Q: What does PBEsol with spin–orbit coupling give for ordered Ta0.5Nb0.5C [P4/mmm]?
A: The electron-phonon interaction constant λel-ph is 0.77, the percentage of the electron-phonon coupling constant λ from the three lowest branches is 34 %, the critical temperature for superconductivity is 9.5 K, the anisotropic superconducting transition temperature is 9.6 K, the McMillan superconducting critical temperature is 11 K and the Tc (Allen-Dynes) is 11 K.

Task: estimate the r2SCAN meta-GGA result for NiPdSi [P-62m].
Answer: electron-phonon interaction constant λel-ph 0.23, percentage of the electron-phonon coupling constant λ from the three lowest branches 32 %, critical temperature for superconductivity 0.00 K, anisotropic superconducting transition temperature 0.00 K, phonon-enhanced Sommerfeld coefficient 2.0 mJ/(K² mol of formula units) and total density of states at EF (spin up + spin down) 0.23 per eV per atom

Task: estimate the DFT (PBEsol) result for Co7Ir [Fm-3m].
Answer: spin-resolved e-ph coupling parameter λ (minority spin) 0.86 and minority-spin transport electron-phonon coupling constant 1.00

Task: estimate the PBEsol with spin–orbit coupling result for RhIrAl2 [Fm-3m].
Answer: electron-phonon interaction constant λel-ph 0.19, percentage of the electron-phonon coupling constant λ from the three lowest branches 49 %, critical temperature for superconductivity 0.00 K, anisotropic superconducting transition temperature 0.00 K, phonon-enhanced Sommerfeld coefficient 4.3 mJ/(K² mol of formula units) and total density of states at EF (spin up + spin down) 0.38 per eV per atom